Within r2SCAN, nickel disulfide (P-3m1) is found to have a total spin moment per formula unit of 0.00 μB. ZnSb₄O₉ (P2/c) was studied in r2SCAN, where its magnetic moment equals 0.00 μB/formula unit. Within PBE, GdCu₃S₃ (P-31m) is found to have a magnetic moment of 0.00 μB/formula unit. Li4InSbO6 (C2) was studied in r2SCAN, where its total spin moment equals 0.00 μB per formula unit. cesium tellurite (P-3) was studied in r²SCAN+rVV10, where its total magnetic moment equals 0.00 μB per formula unit. BaSn₂O₃ (C2/c) was studied in r²SCAN+rVV10, where its net magnetic moment equals 0.00 μB/formula unit. Within r2SCAN, Ca3La2Pb3 (P63/mcm) is found to have a magnetic moment per formula unit of 0.00 μB. BaCaH₄ (P2₁/c) was studied in r2SCAN, where its magnetic moment equals 0.00 μB/formula unit. Sr₂PdO₃ (C2/c) was studied in r2SCAN, where its magnetic moment equals 0.00 μB/formula unit. Cu₅Mg₉BeAl₅Te₂₀ (I-4) was studied in r²SCAN+rVV10, where its net magnetic moment equals 0.00 μB per formula unit. NbCo₆Ti₅ (Cmmm) was studied in r2SCAN (remark: another spin order may be lower), where its magnetic moment equals 6.54 μB/formula unit. Mg4Cd11BeTe16 (I-42m) was studied in HSEsol, where its magnetic moment per formula unit equals 0.00 μB. Within r²SCAN+rVV10, Mg₂AlC (P-3m1) is found to have a magnetic moment per formula unit of 0.00 μB. Within r2SCAN, defect chalcopyrite mercury gallium selenide (I-4) is found to have a net moment per formula unit of 0.00 μB. Co3Ge (Pm-3m) was studied in r2SCAN (remark: doubtful: the cells may be in different spin or electronic states, so their differences needn't come from the stated change), where its total spin moment equals 4.85 μB/formula unit. CuCdAlS₃ (Cm) was studied in HSE06, where its net moment per formula unit equals 0.00 μB.